First-principles data

Crystal & Symmetry & Theory & k²_max (thickness-shear mode) [%] & Maximum e$_{31}$,f [C/m²] & max. energy harvesting FoM [GPa] \\
\hline
hexagonal ordered W$_{0.5}$Mo$_{0.5}$S$_2$ & P-6m2, no. 187 & r2SCAN+rVV10 and r2SCAN & 0.1 & 0.11 & 0.1 \\
monoclinic CuBSeS & Cc, no. 9 & r2SCAN & 0.4 & 0.27 & 0.8 \\
orthorhombic BeZnSe$_2$ & Pmn2$_1$, no. 31 & r2SCAN & 0.5 & 0.13 & 0.22 \\
trigonal TiBaTeO$_6$ & P312, no. 149 & r2SCAN & 0.1 & 0.12 & 0.12 \\
tetragonal Al$_4$GaCuSe$_8$ & P-42m, no. 111 & r2SCAN & 0.2 & 0.08 & 0.08 \\